Computed values

Within r²SCAN, Y4MgAu5 (P4/mmm) is found to have a density of electronic states at εF of 0.51 per eV per atom.

Within r²SCAN, V4AlGeC2 (P-6m2) is found to have a density of electronic states at εF of 0.42 per eV per atom.

Within r²SCAN, Y2Co2Ge3 (Cmcm) is found to have a density of electronic states at εF of 0.29 per eV per atom.

Ca3LaTl4 (R-3m) was studied in r²SCAN, where its density of electronic states at εF equals 0.63 per eV per atom.

Within r²SCAN, MgRuBi (I4/mmm) is found to have a density of electronic states at εF of 0.45 per eV per atom.

Within r²SCAN, CaAg2Al (Pnma) is found to have a density of electronic states at εF of 0.32 per eV per atom.

Ta2Nb3C4 (C2/m) was studied in r²SCAN, where its density of electronic states at εF equals 0.28 per eV per atom.

Within r²SCAN, Pd6CuAl2 (P4_2/mnm) is found to have a density of electronic states at εF of 0.38 per eV per atom.

full-Heusler Rh2MnSb (Fm-3m) was studied in r²SCAN, where its density of electronic states at εF equals 0.61 per eV per atom.

Within r²SCAN, TaPdAu2 (P2_1/m) is found to have a density of electronic states at εF of 0.46 per eV per atom.

Sc13Ni6In (R-3m) was studied in r²SCAN, where its density of electronic states at εF equals 0.93 per eV per atom.

Ta2IrB2 (Immm) was studied in r²SCAN, where its density of electronic states at εF equals 0.42 per eV per atom.

Within r²SCAN, Ca4Pd3Zn (I4/mcm) is found to have a density of electronic states at εF of 0.43 per eV per atom.

Lu6Co2Ga (Immm) was studied in r²SCAN, where its density of electronic states at εF equals 0.73 per eV per atom.

BiIn2MoO8 (Cmmm) was studied in r²SCAN, where its density of electronic states at εF equals 0.13 per eV per atom.

Within r²SCAN, Ti3Ta2Ge3 (P6_3/mcm) is found to have a density of electronic states at εF of 0.65 per eV per atom.

Within r2SCAN+rVV10, Zr2Te3 (R-3) is found to have a density of electronic states at εF of 0.43 per eV per atom.

Rh3PtSi2 (Pmc2_1) was studied in r²SCAN, where its density of electronic states at εF equals 0.59 per eV per atom.

Within r²SCAN, Ti6MoFe5 (Immm) is found to have a density of electronic states at εF of 0.56 per eV per atom.

ZrRh2Zn (P4/mmm) was studied in r²SCAN, where its density of electronic states at εF equals 0.38 per eV per atom.

Within r²SCAN, Pa2MoSi2 (P4/mbm) is found to have a density of electronic states at εF of 0.89 per eV per atom.

Sc3Co2Ga4 (C2/m) was studied in r²SCAN, where its density of electronic states at εF equals 0.54 per eV per atom.

In5Bi2Te (Cm) was studied in r2SCAN+rVV10, where its density of electronic states at εF equals 0.43 per eV per atom.

Within r²SCAN, Sr2AgGaN (P2_1/m) is found to have a density of electronic states at εF of 0.44 per eV per atom.

Within r2SCAN+rVV10, Nb2PtSe4S2 (C2/m) is found to have a density of electronic states at εF of 0.16 per eV per atom.

Within r²SCAN, MgPdSi2 (P21/m) is found to have a density of electronic states at εF of 0.23 per eV per atom.

Within r²SCAN, Ti11Au4Zn9 (Cmmm) is found to have a density of electronic states at εF of 0.50 per eV per atom.

Ba2Zn4InGe3 (P-4m2) was studied in r²SCAN, where its density of electronic states at εF equals 0.24 per eV per atom.

AgAu8Ge2 (C2/m) was studied in r²SCAN, where its density of electronic states at εF equals 0.30 per eV per atom.

Within r²SCAN, ErNiGa4 (Cmcm) is found to have a density of electronic states at εF of 0.29 per eV per atom.

Yb4As2O (I4/mmm) was studied in r²SCAN, where its density of electronic states at εF equals 0.14 per eV per atom.

Ba4AgIn (C2/c) was studied in r²SCAN, where its density of electronic states at εF equals 0.86 per eV per atom.